| Formula | Symmetry | Method | Result |
|---|---|---|---|
| cubic ordered Al₀.₇₅In₀.₂₅N | No. 215 | SevenNet-l3i5 (machine-learned potential) | cell volume V (8 atoms) 94.13 Å³ |
| NiAl | Pnma | PET-OMat-S (machine-learned potential) | cell volume V 97.86 Å³; number of formula units Z 4 |
| monoclinic CoCu₃ | No. 12 | EAM (force field) | cell volume V 93.22 Å³; number of atoms in the cell 8; volume per atom 11.65 Å³ |
| monoclinic InCoGaF₆ | No. 5 | HISS | cell volume V (18 atoms) 295.1 Å³ |
| rhombohedral GaAl₆P₂As₅ | No. 160 | PET-OMat-S (machine-learned potential) | cell volume V (hexagonal axes) 956.0 Å³; number of formula units Z 3 |
| ScNi2Pt2Au | Imm2 | DFT (PBEsol) | cell volume V 176.2 Å³; number of atoms in the cell 12 |
| monoclinic Ba₂(O₂)F₂ | No. 14 | DFT (r2SCAN) | cell volume V (Z = 2) 225.6 Å³ |
| tetragonal ZrTiSe₄ | No. 115 | DFT-LDA | cell volume V 131.4 Å³; number of formula units Z 1 |
| orthorhombic In₄GaSb₄As | No. 44 | DFT (PBEsol) | cell volume V 640.6 Å³; number of atoms in the cell 20; volume per atom 32.03 Å³ |
| monoclinic Y₂CrMnSi₂C | No. 8 | DFT (r2SCAN) | cell volume V (14 atoms) 231.1 Å³ |
| rhombohedral CAsO₃ | No. 166 | r2SCAN+D3(BJ) | cell volume V (hexagonal axes, 30 atoms) 338.8 Å³; volume per atom 11.29 Å³ |
| CrB-type YCo | No. 63 | DFT (r2SCAN) | cell volume V 166.5 Å³; number of formula units Z 4 |